Calculated properties

Q: What does MACE-MPA-0 (machine-learned potential) give for Ca3SbCl3 in Pm-3m?
A: The ν_VRH is 0.227, the longitudinal acoustic velocity (polycrystalline average) is 4.854 km s⁻¹, the transverse elastic wave velocity in the polycrystal is 2.884 km s⁻¹ and the Debye temperature ΘD from the average sound velocity is 303.0 K.

Q: What does HISS give for ZrMnCoSn in F-43m?
A: The ν_VRH is 0.215, the longitudinal acoustic velocity (polycrystalline average) is 6.347 km s⁻¹, the transverse elastic wave velocity in the polycrystal is 3.825 km s⁻¹ and the Debye temperature ΘD from the average sound velocity is 512.0 K.